First-principles data

| Formula | Symmetry | System | Theory | Result |
|---|---|---|---|---|
| TaCo2B | Pnma | double counting: fixed, bands: pbesol, kelvin: 600 | PBEsol+DMFT at 600 K with a fixed double counting | proportion of states on the magnetic ions at the poorer edge of the DMFT band gap, defined as 0 if the gap is absent or set by a broad band 0.00 % |
| SrCaBi4O8 | Cm | (100) biaxial strain, ε = +1.2% | r2SCAN+D3(BJ) | length of lattice vector a 19.04 angstrom; b-axis length 4.336 angstrom; unit cell dimension c 6.032 angstrom; mass per unit volume 7.308 g/cc; avg. NN distance r_NN 2.109 angstrom; shortest O–X distance (X in the first shell) 2.005 angstrom |
| CrSnO4 | P2_1/c | - | r2SCAN+U | rigidity modulus 107 GPa; E-modulus 278 GPa; Poisson's ratio (μ) 0.29; mass per unit volume 6.04 g/cc; bulk modulus of elasticity 220 GPa; universal anisotropy index (5G_V/G_R + K_V/K_R − 6) 1.4 |
| Sr19In2Sn19O40 | C2 | - | HSE06+D3 | calculated band gap with SOC 0.68 eV; mass per unit volume 5.05 g/cc; E_compound − E_competing phases 232 meV per atom |